BaMg2PdZn intermetallic (space group P4/mmm); DFT-r2SCAN; colour CIELAB (L*) 73; colour CIELAB (a*) 0.00; colour CIELAB (b*) -7; colour CIELAB (C*) 7
Mg13Al14 intermetallic (space group Im-3m); DFT-r2SCAN; colour CIELAB (L*) 96; colour CIELAB (a*) 0.00; colour CIELAB (b*) 0.00; colour CIELAB (C*) 0.00
MgRh3 intermetallic (space group I4/mmm); DFT-r2SCAN; colour CIELAB (L*) 85; colour CIELAB (a*) 2; colour CIELAB (b*) 0.00; colour CIELAB (C*) 2
Y2ZnAl intermetallic (space group Fm-3m); DFT-r2SCAN; colour CIELAB (L*) 79; colour CIELAB (a*) 0.00; colour CIELAB (b*) 1; colour CIELAB (C*) 1
Pd8AsS2 (space group C2/m); DFT-r2SCAN; colour CIELAB (L*) 75; colour CIELAB (a*) 0.00; colour CIELAB (b*) 3; colour CIELAB (C*) 3
barium copper tin arsenide BaCuSnAs2 (space group C2/m); r²SCAN+rVV10; colour CIELAB (L*) 71; colour CIELAB (a*) -2; colour CIELAB (b*) 0.00; colour CIELAB (C*) 2
Sc4PdPt2Zn intermetallic (space group R-3m); DFT-r2SCAN; colour CIELAB (L*) 67; colour CIELAB (a*) 9; colour CIELAB (b*) 17; colour CIELAB (C*) 19
scandium indium oxide Sc3InO (space group Cmcm); DFT-r2SCAN; colour CIELAB (L*) 73; colour CIELAB (a*) -4; colour CIELAB (b*) 3; colour CIELAB (C*) 4
YGa2Al intermetallic (space group P4/mmm); DFT-r2SCAN; colour CIELAB (L*) 87; colour CIELAB (a*) -2; colour CIELAB (b*) 0.00; colour CIELAB (C*) 2
scandium molybdenum carbide ScMoC2 (space group P63/mmc); DFT-r2SCAN; colour CIELAB (L*) 73; colour CIELAB (a*) 1; colour CIELAB (b*) 5; colour CIELAB (C*) 5
Mg14InBi intermetallic (space group P-6m2); DFT-r2SCAN; colour CIELAB (L*) 94; colour CIELAB (a*) 0.00; colour CIELAB (b*) 0.00; colour CIELAB (C*) 0.00
MgFeRhPd intermetallic (space group F-43m); DFT-r2SCAN; colour CIELAB (L*) 78; colour CIELAB (a*) 3; colour CIELAB (b*) -3; colour CIELAB (C*) 4
Ag2In5 intermetallic (space group I4/mmm); DFT-r2SCAN; colour CIELAB (L*) 96; colour CIELAB (a*) 0.00; colour CIELAB (b*) 0.00; colour CIELAB (C*) 0.00
praseodymium gold silicide PrAu2Si2 (space group I4/mmm); DFT-r2SCAN; colour CIELAB (L*) 76; colour CIELAB (a*) 1; colour CIELAB (b*) -1; colour CIELAB (C*) 2
Hf2FeAl3 (space group R-3m); DFT-r2SCAN; colour CIELAB (L*) 76; colour CIELAB (a*) 0.00; colour CIELAB (b*) 1; colour CIELAB (C*) 1
lanthanum technetium aluminum boride LaTc2Al2B (space group P4/mmm); DFT-r2SCAN; colour CIELAB (L*) 72; colour CIELAB (a*) 10; colour CIELAB (b*) 8; colour CIELAB (C*) 13